First-principles data

In2 Rh1 in #225 / DFT (PBEsol) / lowest optical-branch frequency at the BZ center (negative for an imaginary mode): 145.2 cm⁻¹ / orientation-averaged linear thermal expansion coefficient αL(300 K): 11.05 ppm/°C / overall Grueneisen parameter (T = 300 K): 1.835 / Cp (300 K): 74.82 J/(mol K) / entropy at 298.15 K: 121.20 J/(mol K)
Am3 Ba4 O10 in #139 / r2SCAN meta-GGA / E above hull: 21 meV/atom / cohesive energy (E_coh): 5.58 eV/atom / DOS at EF: 0.28 per eV per atom / unenhanced Sommerfeld coefficient γ: 11.1 mJ/(mol K²) / density ρ: 8.00 g/cm³ / spin-orbit-corrected formation energy per atom: -3.096 eV/atom
ZrNbSi in P-62m / PBEsol+DMFT / electronic specific-heat coefficient γ: 9.714 mJ/(mol K²)
Co1 Ir1 Ti2 in #123 / r2SCAN meta-GGA / E above hull: 27 meV/atom / cohesive energy (E_coh): 6.01 eV/atom / DOS at EF: 0.47 per eV per atom / unenhanced Sommerfeld coefficient γ: 4.40 mJ/(mol K²) / density ρ: 10.19 g/cm³ / spin-orbit-corrected formation energy per atom: -0.704 eV/atom
N5 Sc3 Zr2 in #12 / r²SCAN, harmonic / band-edge frequency ratio f_upper/f_lower of the first phononic bandgap calculated with r2SCAN (1 if no gap exists): 1.13 / E_ZPE (r2SCAN): 68.2 meV/atom / r2SCAN phonon entropy Sph(298 K): 161 J/(mol K)
Al2 Co1 Ti1 in #123 / PBEsol+DMFT / electronic specific-heat coefficient γ: 11.344 mJ/(mol K²)
Ag1 C1 Cr1 Sc2 in #123 / r2SCAN meta-GGA / E above hull: 58 meV/atom / cohesive energy (E_coh): 4.75 eV/atom / DOS at EF: 0.38 per eV per atom / unenhanced Sommerfeld coefficient γ: 4.45 mJ/(mol K²) / density ρ: 5.30 g/cm³
non-crystalline (Nb2O5)0.364(HfO2)0.394(Y2O3)0.152(ZrO2)0.091 / r²SCAN+rVV10 (remark: a learned potential made the glass) / phonon contribution to the entropy at 300 K: 2.41 k_B per atom / vibrational zero-point energy: 69.0 meV/atom